At the r2SCAN level, Cu6Au5Ga (Cmmm) (remark: metallic, and in good metals electrons carry most of the heat) shows a ratio of bulk modulus to shear modulus of 4.66, a speed of sound (longitudinal) of 3.76 km s⁻¹, a transverse wave speed cT of 1.54 km s⁻¹, a mean acoustic wave velocity of 1.74 km s⁻¹, a Debye characteristic temperature of 213 K and a κ_min of 0.64 W/m-K.
At the r2SCAN level, orthorhombic La₄Au₂O₉ (Pbcn) shows a ratio of bulk modulus to shear modulus of 2.48, a speed of sound (longitudinal) of 4.75 km s⁻¹, a transverse wave speed cT of 2.44 km s⁻¹, a mean acoustic wave velocity of 2.73 km s⁻¹, a Debye characteristic temperature of 326 K and a κ_min of 0.86 W/m-K.
At the r2SCAN level, tetragonal Hf₂Pt₂GaBi (I4̄2d) shows a ratio of bulk modulus to shear modulus of 2.35, a speed of sound (longitudinal) of 4.06 km s⁻¹, a transverse wave speed cT of 2.12 km s⁻¹, a mean acoustic wave velocity of 2.37 km s⁻¹, a Debye characteristic temperature of 255 K and a κ_min of 0.61 W/m-K.
According to r2SCAN, orthorhombic Pd₆Cu₅Zn (Cmmm) (remark: metallic, and in good metals electrons carry most of the heat) has a ratio of bulk modulus to shear modulus of 3.06, a speed of sound (longitudinal) of 4.82 km s⁻¹, a transverse wave speed cT of 2.30 km s⁻¹, a mean acoustic wave velocity of 2.59 km s⁻¹, a Debye characteristic temperature of 325 K and a κ_min of 0.93 W/m-K.
According to r²SCAN+rVV10, rhombohedral BiI₃ has a ratio of bulk modulus to shear modulus of 1.74, a speed of sound (longitudinal) of 1.93 km s⁻¹, a transverse wave speed cT of 1.10 km s⁻¹, a mean acoustic wave velocity of 1.22 km s⁻¹, a Debye characteristic temperature of 104 K and a κ_min of 0.19 W/m-K.
According to r2SCAN, UAsS (P4/nmm) (remark: metallic, and in good metals electrons carry most of the heat) has a ratio of bulk modulus to shear modulus of 1.47, a speed of sound (longitudinal) of 4.29 km s⁻¹, a transverse wave speed cT of 2.57 km s⁻¹, a mean acoustic wave velocity of 2.84 km s⁻¹, a Debye characteristic temperature of 304 K and a κ_min of 0.68 W/m-K.
At the r²SCAN+rVV10 level, orthorhombic Ba₂InSbTe₅ (Cmc2₁) shows a ratio of bulk modulus to shear modulus of 1.89, a speed of sound (longitudinal) of 3.12 km s⁻¹, a transverse wave speed cT of 1.74 km s⁻¹, a mean acoustic wave velocity of 1.93 km s⁻¹, a Debye characteristic temperature of 174 K and a κ_min of 0.33 W/m-K.